Calculated properties

Task: estimate the GGA-PBE result for tetragonal Sr2TiMoO6 in P4/mmm, tetragonal.
Answer: unit cell volume 125.1 Å³ and number of atoms in the cell 10

Q: What does HSE06 give for tetragonal Cs2UO4 in I4/mmm, tetragonal?
A: The conventional cell volume (14 atoms) is 291.8 Å³.

Q: What does r2SCAN+rVV10 give for TlInBr2 in Fm-3m?
A: The unit cell volume is 488.2 Å³ and the number of formula units Z is 4.

Task: estimate the r²SCAN result for tetragonal Zr2Ni2Cu in P4/mbm, tetragonal.
Answer: cell volume 156.5 Å³ and number of formula units Z 2

Task: estimate the GGA-PBEsol result for C49 ZrSi2.
Answer: cell volume 195.8 Å³ and number of atoms in the cell 12

Q: What does revTPSS give for tetragonal SrTiN2 in P4/nmm, tetragonal?
A: The unit cell volume is 116.9 Å³ and the number of atoms in the cell is 8.

Task: estimate the r²SCAN result for monoclinic Mg17Ti7O32 in C2, monoclinic.
Answer: conventional cell volume (Z = 2) 1206 Å³

Task: estimate the GGA-PBE result for rhombohedral TiNbC2 in R-3m, rhombohedral.
Answer: volume of the conventional unit cell (hexagonal axes) 128.6 Å³, number of atoms in the cell 12 and volume per atom 10.72 Å³

Task: estimate the LDA result for B2 YIn in Pm-3m, cubic.
Answer: unit cell volume (Z = 1) 48.91 Å³

Q: What does r²SCAN give for trigonal InAlBSb3 in P3m1, trigonal?
A: The unit-cell volume is 164.9 Å³ and the number of atoms in the cell is 6.

Task: estimate the LDA result for tetragonal WNb6Pd in I4/mmm, tetragonal.
Answer: cell volume 266.3 Å³ and number of formula units Z 2

Q: What does r2SCAN+rVV10 give for monoclinic Ca4Se3Cl2 in C2/m, monoclinic?
A: The unit cell volume is 497.2 Å³ and the number of atoms in the cell is 18.

Q: What does rVV10 give for triclinic C6H5IN2 in P-1, triclinic?
A: The volume of the unit cell is 368.4 Å³ and the number of formula units Z is 2.

Q: What does r2SCAN+rVV10 give for IrAg2Cu2Al5 in Cm?
A: The unit cell volume (Z = 2) is 306.8 Å³.

Task: estimate the PET-OMAD-S (machine-learned potential) result for rhombohedral Pt2AuSn4 in R-3m, rhombohedral.
Answer: unit cell volume (hexagonal axes, 21 atoms) 455.0 Å³

Q: What does r²SCAN give for Li2AgAlF6 in R3?
A: The cell volume (hexagonal axes) is 330.3 Å³ and the number of atoms in the cell is 30.

Task: estimate the r2SCAN+rVV10 result for monoclinic CuAsF5 in P2_1, monoclinic.
Answer: unit cell volume 378.0 Å³ and number of atoms in the cell 28

Task: estimate the r2SCAN+rVV10 result for tetragonal Mg2GeSiP4 in I-4, tetragonal.
Answer: volume of the conventional unit cell 340.8 Å³ and number of atoms in the cell 16

Task: estimate the MACE-MPA-0 (machine-learned potential) result for TiPdNi2Ge4 in Pm.
Answer: cell volume 122.5 Å³ and number of atoms in the cell 8

Q: What does LDA give for orthorhombic Ga5Sn in Cmmm, orthorhombic?
A: The cell volume is 230.5 Å³ and the number of atoms in the cell is 12.

Task: estimate the r²SCAN result for orthorhombic K3(CO3)2 in Pnnm, orthorhombic.
Answer: volume of the conventional unit cell (Z = 2) 372.9 Å³

Q: What does r2SCAN+U give for Fe2MoO6 in P63/mmc?
A: The volume of the unit cell (Z = 4) is 495.7 Å³.

Task: estimate the PET-MAD-S 1.6 (machine-learned potential) result for NbPd in P4/nmm.
Answer: unit cell volume (Z = 2) 66.31 Å³

Task: estimate the r²SCAN result for monoclinic NaLi2(NH)(NH2) in Pm, monoclinic.
Answer: cell volume (Z = 1) 71.44 Å³ and volume per atom 8.930 Å³

Q: What does PBE+U give for orthorhombic EuCoTl in Pnma, orthorhombic?
A: The conventional cell volume is 283.2 Å³, the number of formula units Z is 4 and the volume per atom is 23.60 Å³.

Task: estimate the PBE+D3(BJ) result for hexagonal AlB3N4 in P-6m2, hexagonal.
Answer: volume of the conventional unit cell (8 atoms) 85.26 Å³

Task: estimate the r²SCAN result for MnIr7 in Fm-3m.
Answer: unit cell volume (Z = 4) 451.5 Å³

Task: estimate the r²SCAN result for orthorhombic TiMoNiRu5 in Pmm2, orthorhombic.
Answer: volume of the unit cell (8 atoms) 109.6 Å³ and volume per atom 13.70 Å³

Task: estimate the GGA-PBEsol result for tetragonal Sr2BaBN3 in P4/mmm, tetragonal.
Answer: unit cell volume 130.4 Å³ and number of atoms in the cell 7

Q: What does PET-OMat-S+D3(BJ) (machine-learned potential) give for monoclinic Hf2PtSe3STe2 in Cm, monoclinic?
A: The volume of the unit cell is 431.5 Å³, the number of formula units Z is 2 and the volume per atom is 23.97 Å³.

Q: What does SevenNet-l3i5 (machine-learned potential) give for A-type Lu2O3 in P-3m1, trigonal?
A: The unit cell volume (Z = 1) is 63.58 Å³.

Task: estimate the LDA result for hcp Ti.
Answer: cell volume 32.24 Å³ and number of atoms in the cell 2